First-principles data

With r2SCAN, we obtain for Co$_{2}$ZnGa (I4/mmm) an unscreened Drude plasma energy of 4.03 eV, a lowest bare plasma energy over all polarisations of 3.71 eV, a lowest plasmon energy of 16.00 eV, a solar absorptivity of the opaque material of 45 %, a visible light transmission (VLT) through a 10 nm film of 24 % and a bandwidth of hyperbolic dispersion of 0.00 eV.
With r2SCAN, we obtain for Ca$_{3}$Ir$_{2}$B (C2/c) an unscreened Drude plasma energy of 3.34 eV, a lowest bare plasma energy over all polarisations of 2.07 eV, a lowest plasmon energy of 10.93 eV, a −Re(ε)/Im(ε) at a wavelength of 633 nm of 0.21 and a solar absorptivity of the opaque material of 51 %.
Calculations on YThAl$_{6}$ (P$\bar{6}$m2) with r2SCAN yield an unscreened Drude plasma energy of 2.99 eV, a lowest bare plasma energy over all polarisations of 2.25 eV, a lowest plasmon energy of 14.40 eV, a −Re(ε)/Im(ε) at a wavelength of 633 nm of 0.09, a solar absorptivity of the opaque material of 34 % and a visible light transmission (VLT) through a 10 nm film of 12 %.
Calculations on Sr$_{2}$Ag$_{4}$BiSb$_{3}$ (P$\bar{4}$m2) with r2SCAN+rVV10 yield an unscreened Drude plasma energy of 4.31 eV, a lowest bare plasma energy over all polarisations of 1.28 eV, a lowest plasmon energy of 11.71 eV, a solar absorptivity of the opaque material of 49 % and a bandwidth of hyperbolic dispersion of 0.78 eV.
Calculations on SrAu$_{4}$Ge$_{3}$ (P4/mmm) with r2SCAN yield an unscreened Drude plasma energy of 5.38 eV, a lowest bare plasma energy over all polarisations of 4.42 eV, a lowest plasmon energy of 12.82 eV, a −Re(ε)/Im(ε) at a wavelength of 633 nm of 0.04, a solar absorptivity of the opaque material of 39 % and a visible light transmission (VLT) through a 10 nm film of 25 %.
Calculations on La3Ni4Cu2 (C2/m) with r2SCAN yield an unscreened Drude plasma energy of 3.12 eV, a lowest bare plasma energy over all polarisations of 2.87 eV, a lowest plasmon energy of 11.61 eV, a −Re(ε)/Im(ε) at a wavelength of 633 nm of 0.08, a solar absorptivity of the opaque material of 41 % and a visible light transmission (VLT) through a 10 nm film of 20 %.
With r2SCAN, we obtain for Sr$_{2}$Ag$_{5}$Ga$_{2}$ (P4/mmm) an unscreened Drude plasma energy of 4.87 eV, a lowest bare plasma energy over all polarisations of 4.79 eV, a lowest plasmon energy of 9.01 eV, a −Re(ε)/Im(ε) at a wavelength of 633 nm of 0.47, a solar absorptivity of the opaque material of 32 % and a visible light transmission (VLT) through a 10 nm film of 30 %.
Calculations on Cr$_{2}$CoB$_{2}$ (P4/mbm) with r2SCAN yield an unscreened Drude plasma energy of 2.91 eV, a lowest bare plasma energy over all polarisations of 2.75 eV, a lowest plasmon energy of 12.36 eV, a solar absorptivity of the opaque material of 44 %, a visible light transmission (VLT) through a 10 nm film of 19 % and a bandwidth of hyperbolic dispersion of 0.00 eV.